DFT results

## Ni₂InTe (Pbcm)
DFT-r2SCAN results
EFG tensor eigenvalue Vzz for In: 7.21 ×10²¹ V/m²
EFG asymmetry (In): 0.81
In quadrupolar coupling constant CQ (absolute value): 135 MHz
In NQR frequency ν_NQR (highest line): 21.2 MHz
EFG tensor eigenvalue Vzz for Te: 2.81 ×10²¹ V/m²
EFG asymmetry (Te): 0.41

## wurtzite-stannite Cu₂CdSiS₄
DFT-r2SCAN results
EFG tensor eigenvalue Vzz for Cu: 1.44 ×10²¹ V/m²
EFG asymmetry (Cu): 0.66
Cu quadrupolar coupling constant CQ (absolute value): 7.64 MHz
Cu NQR frequency ν_NQR (highest line): 4.08 MHz
EFG tensor eigenvalue Vzz for Cd: 3.00 ×10²¹ V/m²
EFG asymmetry (Cd): 0.12

## BaMgTaN₃ (Cmcm)
DFT-r2SCAN results
EFG tensor eigenvalue Vzz for Ba: 18.4 ×10²¹ V/m²
EFG asymmetry (Ba): 0.02
Ba quadrupolar coupling constant CQ (absolute value): 105 MHz
Ba NQR frequency ν_NQR (highest line): 52.4 MHz
EFG tensor eigenvalue Vzz for Mg: 0.59 ×10²¹ V/m²
EFG asymmetry (Mg): 0.24

## TlMnGeSe₃ (P2₁/m)
r2SCAN+rVV10 results
EFG tensor eigenvalue Vzz for Tl: -7.15 ×10²¹ V/m²
EFG asymmetry (Tl): 0.12
EFG tensor eigenvalue Vzz for Mn: 2.44 ×10²¹ V/m²
EFG asymmetry (Mn): 0.24
Mn quadrupolar coupling constant CQ (absolute value): 19.5 MHz
Mn NQR frequency ν_NQR (highest line): 5.78 MHz

## Hf₂Ta₅Fe₆ (R-3m)
DFT-r2SCAN results
EFG tensor eigenvalue Vzz for Hf: 0.35 ×10²¹ V/m²
EFG asymmetry (Hf): 0.00
Hf quadrupolar coupling constant CQ (absolute value): 28.7 MHz
Hf NQR frequency ν_NQR (highest line): 6.15 MHz
EFG tensor eigenvalue Vzz for Fe: -2.46 ×10²¹ V/m²
EFG asymmetry (Fe): 0.03

## Tl2MgBrCl3 (Immm)
r2SCAN+rVV10 results
EFG tensor eigenvalue Vzz for Tl: -6.50 ×10²¹ V/m²
EFG asymmetry (Tl): 0.59
EFG tensor eigenvalue Vzz for Mg: 0.68 ×10²¹ V/m²
EFG asymmetry (Mg): 0.72
Mg quadrupolar coupling constant CQ (absolute value): 3.25 MHz
Mg NQR frequency ν_NQR (highest line): 0.900 MHz

## MnCrV₄O₁₂ (P1)
r2SCAN+U results
EFG tensor eigenvalue Vzz for Mn: -3.69 ×10²¹ V/m²
EFG asymmetry (Mn): 0.36
Mn quadrupolar coupling constant CQ (absolute value): 29.4 MHz
Mn NQR frequency ν_NQR (highest line): 8.61 MHz
EFG tensor eigenvalue Vzz for Cr: -3.77 ×10²¹ V/m²
EFG asymmetry (Cr): 0.38

## RbVO(SO₄)₂ (P2₁2₁2₁)
DFT-r2SCAN results
EFG tensor eigenvalue Vzz for Rb: 3.80 ×10²¹ V/m²
EFG asymmetry (Rb): 0.42
Rb quadrupolar coupling constant CQ (absolute value): 12.3 MHz
Rb NQR frequency ν_NQR (highest line): 6.31 MHz
EFG tensor eigenvalue Vzz for V: -2.78 ×10²¹ V/m²
EFG asymmetry (V): 0.94

## Ni2Mn3Cr(PO4)6 (P1)
r2SCAN+U results
EFG tensor eigenvalue Vzz for Cr: 1.13 ×10²¹ V/m²
EFG asymmetry (Cr): 0.85
Cr quadrupolar coupling constant CQ (absolute value): 4.10 MHz
Cr NQR frequency ν_NQR (highest line): 2.28 MHz

## Ni2Ti3V(PO4)6 (P1)
r2SCAN+U results
EFG tensor eigenvalue Vzz for V: 7.00 ×10²¹ V/m²
EFG asymmetry (V): 0.96
V quadrupolar coupling constant CQ (absolute value): 8.80 MHz
V NQR frequency ν_NQR (highest line): 1.70 MHz

## Cs₂NaZrBr₆ (Fm-3m)
r2SCAN+rVV10 results
EFG tensor eigenvalue Vzz for Br: 12.9 ×10²¹ V/m²
EFG asymmetry (Br): 0.45
Br quadrupolar coupling constant CQ (absolute value): 96.1 MHz
Br NQR frequency ν_NQR (highest line): 49.6 MHz

## K₅SrTaP₄ (Cc)
r2SCAN+rVV10 results
EFG tensor eigenvalue Vzz for Sr: -6.44 ×10²¹ V/m²
EFG asymmetry (Sr): 0.51
Sr quadrupolar coupling constant CQ (absolute value): 47.5 MHz
Sr NQR frequency ν_NQR (highest line): 7.74 MHz
EFG tensor eigenvalue Vzz for Ta: 3.70 ×10²¹ V/m²
EFG asymmetry (Ta): 0.73

## MgCu₅Zn₇ (Imm2)
DFT-r2SCAN results
EFG tensor eigenvalue Vzz for Mg: -0.11 ×10²¹ V/m²
EFG asymmetry (Mg): 0.05
Mg quadrupolar coupling constant CQ (absolute value): 0.549 MHz
Mg NQR frequency ν_NQR (highest line): 0.165 MHz

## Y8GeAs3Te3 (R-3m)
r2SCAN+rVV10 results
EFG tensor eigenvalue Vzz for Ge: 1.04 ×10²¹ V/m²
EFG asymmetry (Ge): 0.00
Ge quadrupolar coupling constant CQ (absolute value): 4.92 MHz
Ge NQR frequency ν_NQR (highest line): 0.821 MHz
EFG tensor eigenvalue Vzz for As: 1.75 ×10²¹ V/m²
EFG asymmetry (As): 0.38

## Rb3KBr4 (Cmmm)
r2SCAN+rVV10 results
EFG tensor eigenvalue Vzz for K: 0.156 ×10²¹ V/m²
EFG asymmetry (K): 0.77
K quadrupolar coupling constant CQ (absolute value): 0.228 MHz
K NQR frequency ν_NQR (highest line): 0.125 MHz

## BaSrCuGe (R3m)
r2SCAN+rVV10 results
EFG tensor eigenvalue Vzz for Ge: -1.41 ×10²¹ V/m²
EFG asymmetry (Ge): 0.00
Ge quadrupolar coupling constant CQ (absolute value): 6.70 MHz
Ge NQR frequency ν_NQR (highest line): 1.12 MHz

## PtP₄F₁₂ (I-43m)
r2SCAN+rVV10 results
EFG tensor eigenvalue Vzz for Pt: 0.00 ×10²¹ V/m²
EFG tensor eigenvalue Vzz for P: -12.0 ×10²¹ V/m²
EFG asymmetry (P): 0.00
EFG tensor eigenvalue Vzz for F: 16.6 ×10²¹ V/m²
EFG asymmetry (F): 0.07

## Sr₂MgGa₃Sn₄ (P-4m2)
DFT-r2SCAN results
EFG tensor eigenvalue Vzz for Sr: -0.09 ×10²¹ V/m²
EFG asymmetry (Sr): 0.09
Sr quadrupolar coupling constant CQ (absolute value): 0.665 MHz
Sr NQR frequency ν_NQR (highest line): 0.111 MHz
EFG tensor eigenvalue Vzz for Mg: -0.39 ×10²¹ V/m²
EFG asymmetry (Mg): 0.00

## La₂Pt₄Ga₃Ge (P-4m2)
DFT-r2SCAN results
EFG tensor eigenvalue Vzz for La: 4.16 ×10²¹ V/m²
EFG asymmetry (La): 0.31
La quadrupolar coupling constant CQ (absolute value): 20.7 MHz
La NQR frequency ν_NQR (highest line): 4.40 MHz
EFG tensor eigenvalue Vzz for Ge: -4.97 ×10²¹ V/m²
EFG asymmetry (Ge): 0.00

## ZrTiZnN (Cmcm)
DFT-r2SCAN results
EFG tensor eigenvalue Vzz for Zr: 8.09 ×10²¹ V/m²
EFG asymmetry (Zr): 0.95
Zr quadrupolar coupling constant CQ (absolute value): 34.4 MHz
Zr NQR frequency ν_NQR (highest line): 9.18 MHz
EFG tensor eigenvalue Vzz for Ti: -2.47 ×10²¹ V/m²
EFG asymmetry (Ti): 0.62

## Hg₃SnTe₂F₆ (P-3m1)
r2SCAN+rVV10 results
EFG tensor eigenvalue Vzz for Sn: 3.19 ×10²¹ V/m²
EFG asymmetry (Sn): 0.00
EFG tensor eigenvalue Vzz for Te: -18.3 ×10²¹ V/m²
EFG asymmetry (Te): 0.00
EFG tensor eigenvalue Vzz for F: 10.6 ×10²¹ V/m²
EFG asymmetry (F): 0.13

## Ni₆AlSi (P4/mmm)
DFT-r2SCAN results
EFG tensor eigenvalue Vzz for Al: -0.14 ×10²¹ V/m²
EFG asymmetry (Al): 0.00
Al quadrupolar coupling constant CQ (absolute value): 0.483 MHz
Al NQR frequency ν_NQR (highest line): 0.145 MHz
EFG tensor eigenvalue Vzz for Si: -0.17 ×10²¹ V/m²
EFG asymmetry (Si): 0.00

## SrPdSi3 (I4mm)
DFT-r2SCAN results
EFG tensor eigenvalue Vzz for Sr: 2.27 ×10²¹ V/m²
EFG asymmetry (Sr): 0.00
Sr quadrupolar coupling constant CQ (absolute value): 16.8 MHz
Sr NQR frequency ν_NQR (highest line): 2.79 MHz

## CaLa2MgFe (P4/mmm)
DFT-r2SCAN results
EFG tensor eigenvalue Vzz for Fe: -4.64 ×10²¹ V/m²
EFG asymmetry (Fe): 0.00

## RbYSnTe₃ (P2₁/m)
r2SCAN+rVV10 results
EFG tensor eigenvalue Vzz for Sn: -8.66 ×10²¹ V/m²
EFG asymmetry (Sn): 0.42

## KGdS₂ (R-3m)
r2SCAN+rVV10 results
EFG tensor eigenvalue Vzz for K: -1.70 ×10²¹ V/m²
EFG asymmetry (K): 0.00
K quadrupolar coupling constant CQ (absolute value): 2.48 MHz
K NQR frequency ν_NQR (highest line): 1.24 MHz
EFG tensor eigenvalue Vzz for Gd: 4.58 ×10²¹ V/m²
EFG asymmetry (Gd): 0.01

## CsLiAg₂Cl₄ (I-42m)
r2SCAN+rVV10 results
EFG tensor eigenvalue Vzz for Cs: -3.04 ×10²¹ V/m²
EFG asymmetry (Cs): 0.00
Cs quadrupolar coupling constant CQ (absolute value): 0.252 MHz
Cs NQR frequency ν_NQR (highest line): 0.054 MHz
EFG tensor eigenvalue Vzz for Li: -0.015 ×10²¹ V/m²
EFG asymmetry (Li): 0.00

## ScPdAl₄ (Cmcm)
DFT-r2SCAN results
EFG tensor eigenvalue Vzz for Sc: 2.37 ×10²¹ V/m²
EFG asymmetry (Sc): 0.38
Sc quadrupolar coupling constant CQ (absolute value): 12.6 MHz
Sc NQR frequency ν_NQR (highest line): 2.66 MHz
EFG tensor eigenvalue Vzz for Pd: 4.26 ×10²¹ V/m²
EFG asymmetry (Pd): 0.38

## Ag₂(NO₃)Cl (Pnma)
DFT-r2SCAN results
EFG tensor eigenvalue Vzz for N: -1.11 ×10²¹ V/m²
EFG asymmetry (N): 0.06
N quadrupolar coupling constant CQ (absolute value): 0.551 MHz
N NQR frequency ν_NQR (highest line): 0.421 MHz
EFG tensor eigenvalue Vzz for Cl: 3.03 ×10²¹ V/m²
EFG asymmetry (Cl): 0.29

## Sr₃MgH₈ (P6₃mc)
DFT-r2SCAN results
EFG tensor eigenvalue Vzz for Sr: 2.93 ×10²¹ V/m²
EFG asymmetry (Sr): 0.97
Sr quadrupolar coupling constant CQ (absolute value): 21.6 MHz
Sr NQR frequency ν_NQR (highest line): 3.31 MHz
EFG tensor eigenvalue Vzz for Mg: -0.50 ×10²¹ V/m²
EFG asymmetry (Mg): 0.00

## Rh₂Ge (Pnma)
DFT-r2SCAN results
EFG tensor eigenvalue Vzz for Ge: 5.87 ×10²¹ V/m²
EFG asymmetry (Ge): 0.27
Ge quadrupolar coupling constant CQ (absolute value): 27.8 MHz
Ge NQR frequency ν_NQR (highest line): 4.61 MHz

## AgRh₂S₄ (Fd-3m)
DFT-r2SCAN results
EFG tensor eigenvalue Vzz for Ag: 0.00 ×10²¹ V/m²
EFG tensor eigenvalue Vzz for Rh: -3.77 ×10²¹ V/m²
EFG asymmetry (Rh): 0.00
EFG tensor eigenvalue Vzz for S: -0.44 ×10²¹ V/m²
EFG asymmetry (S): 0.00
S quadrupolar coupling constant CQ (absolute value): 0.744 MHz